Simulation summary

According to r²SCAN with HSE06's shift, glassy GeSbTe (atomic ratio Ge:Sb:Te = 45:25:30) (remark: a learned potential made the glass; this method failed a lab check: Tauc gap, between like materials) has a calculated E$_{Tauc}$ of 0.300 eV.
According to r²SCAN with HSE06's shift, amorphous Al51Zr30La19 oxide (remark: a learned potential made the glass) has a calculated E$_{Tauc}$ of 5.51 eV and a refractive index at 633 nm of 1.916.
At the r²SCAN with HSE06's shift level, amorphous Zr44Hf37Ta19 oxide (remark: a learned potential made the glass) shows a calculated E$_{Tauc}$ of 4.976 eV and a refractive index at 633 nm of 2.172.
According to r²SCAN with HSE06's shift, glassy Si–Al–O–N (30.9 at.% Si, 10.9 at.% Al, 18.6 at.% O and 39.6 at.% N) (remark: a learned potential made the glass) has a calculated E$_{Tauc}$ of 5.052 eV and a refractive index at 633 nm of 1.892.
According to r²SCAN with HSE06's shift, amorphous La60Hf40 oxide (remark: a learned potential made the glass) has a calculated E$_{Tauc}$ of 5.227 eV and a refractive index at 633 nm of 2.056.
At the r²SCAN with HSE06's shift level, amorphous Ge82Zn13Si5 oxide (remark: a learned potential made the glass) shows a calculated E$_{Tauc}$ of 4.441 eV and a refractive index at 633 nm of 1.686.
At the r²SCAN with HSE06's shift level, glassy Hf$_{17.7}$Zr$_{10.7}$Ti$_5$O$_{66.7}$ (remark: a learned potential made the glass) shows a calculated E$_{Tauc}$ of 4.348 eV and a refractive index at 633 nm of 2.195.
According to r²SCAN with HSE06's shift, glassy Al–Si–B–O–N (25.8 at.% Al, 13.7 at.% Si, 3.4 at.% B, 28.5 at.% O and 28.5 at.% N) (remark: a learned potential made the glass) has a calculated E$_{Tauc}$ of 4.734 eV and a refractive index at 633 nm of 1.836.
According to r²SCAN with HSE06's shift, glassy GeAsTe (atomic ratio Ge:As:Te = 19:10:71) (remark: a learned potential made the glass; this method failed a lab check: Tauc gap, between like materials) has a calculated E$_{Tauc}$ of 0.640 eV.
At the r²SCAN with HSE06's shift level, glassy GeSiSe (atomic ratio Ge:Si:Se = 28:10:62) (remark: a learned potential made the glass; this method failed a lab check: Tauc gap, between like materials) shows a calculated E$_{Tauc}$ of 1.572 eV.
At the r²SCAN with HSE06's shift level, glassy Hf$_{13.1}$Sr$_{8.6}$Zr$_{8.2}$Al$_{7.5}$O$_{62.5}$ (remark: a learned potential made the glass) shows a calculated E$_{Tauc}$ of 5.506 eV and a refractive index at 633 nm of 1.943.
According to r²SCAN with HSE06's shift, glassy B–Si–O–N (23.2 at.% B, 16.8 at.% Si, 43.2 at.% O and 16.8 at.% N) (remark: a learned potential made the glass) has a calculated E$_{Tauc}$ of 5.352 eV and a refractive index at 633 nm of 1.575.
According to r²SCAN with HSE06's shift, amorphous Sb40Se48Te12 (remark: a learned potential made the glass; this method failed a lab check: Tauc gap, between like materials) has a calculated E$_{Tauc}$ of 1.15 eV.
At the r²SCAN with HSE06's shift level, glassy GeSbSeS (atomic ratio Ge:Sb:Se:S = 39:21:24:16) (remark: a learned potential made the glass; this method failed a lab check: Tauc gap, between like materials) shows a calculated E$_{Tauc}$ of 0.663 eV.
At the r²SCAN with HSE06's shift level, glassy Al$_{25.6}$Si$_{10.7}$Ca$_{1.9}$O$_{61.8}$ (remark: a learned potential made the glass) shows a calculated E$_{Tauc}$ of 5.916 eV and a refractive index at 633 nm of 1.620.
At the r²SCAN with HSE06's shift level, glassy Al–Si–O–N (27.1 at.% Al, 15.3 at.% Si, 30.5 at.% O and 27.1 at.% N) (remark: a learned potential made the glass) shows a calculated E$_{Tauc}$ of 4.959 eV and a refractive index at 633 nm of 1.844.
According to r²SCAN with HSE06's shift, amorphous Si64Al21B15 oxynitride with 47% N (remark: a learned potential made the glass) has a calculated E$_{Tauc}$ of 5.092 eV and a refractive index at 633 nm of 1.744.